Task: estimate the DFT-r2SCAN result for chalcopyrite silver aluminum diselenide in No. 122 (+1% [001] uniaxial strain).
Answer: onset of strong absorption (10 per μm) 3.281 eV, reflectance at 589 nm 21.79 %, refractive index at 589 nm 2.746, extinction coefficient at 589 nm 0.113, refractive index at 193 nm 2.507 and extinction coefficient at 193 nm 1.611
In experiments on unstrained AgAlSe2 (chalcopyrite, I-42d), the refractive index is 2.47.